At the DFT (r2SCAN) level, monoclinic Li$_4$O$_{18}$ [P2$_1$/c] shows a magnetic moment per formula unit of 7.00 μB.
At the DFT-PBEsol level, orthorhombic Ti$_2$TaNbO$_8$ [C222] (remark: another spin order may be lower) shows a magnetic moment per formula unit of 1.35 μB.
At the DFT (r2SCAN) level, hexagonal ZnLuSi [P$\bar{6}$m2] shows a total magnetic moment per formula unit of 0.00 μB.
According to rVV10, orthorhombic Au$_3$AgPd$_2$Cr$_2$ [Fmmm] (remark: another spin order may be lower) has a net moment m per formula unit of 8.30 μB.
At the DFT (r2SCAN) level, tetragonal Co$_8$ZnMg$_7$N$_8$ [P$\bar{4}$m2] shows a magnetic moment of 0.00 μB per formula unit.
At the hybrid DFT (HSE06) level, hexagonal Fe$_4$C$_2$AsSe [P$\bar{6}$m2] (remark: doubtful: it relaxed to a cell whose proportions differ from the given one's by over 8%; another spin order may be lower) shows a magnetic moment of 11.31 μB per formula unit.
At the DFT (r2SCAN) level, tetragonal AlCo$_2$Li [I4/mmm] shows a total spin moment of 2.5 μB per formula unit.
At the DFT (r2SCAN) level, monoclinic TaSn$_3$Hf$_{12}$O$_{32}$ [C2] (remark: the magnetic order is undecided) shows a magnetic moment per formula unit of 1.00 μB.
According to DFT (r2SCAN), rhombohedral SnPbSr$_2$Te$_4$ [R$\bar{3}$m] has a total spin moment of 0.00 μB/formula unit.
According to r2SCAN+rVV10, perovskite CaZrS3 [Pnma] has a net magnetic moment of 0.00 μB per formula unit.
According to DFT (r2SCAN), monoclinic Y$_2$EuF$_8$ [Cm] has a total magnetic moment of 7.00 μB per formula unit.
According to EV93, orthorhombic CrZr$_5$ [Cmmm] (remark: another spin order may be lower) has a total spin moment of 1.63 μB per formula unit.
According to DFT (r2SCAN), hexagonal Y$_3$GeN$_2$ [P6$_3$/mmc] has a total magnetic moment of 0.00 μB per formula unit.
At the revPBE level, monoclinic AuPdPtNi [Cm] (remark: another spin order may be lower) shows a magnetic moment per formula unit of 1.18 μB.
According to DFT (LDA), hexagonal barium vanadium sulfide [P6$_3$/mmc] has a net moment of 0.45 μB/formula unit.
At the r2SCAN+U level, AgMnO3 [P-1] shows a total spin moment of 2.0 μB per formula unit.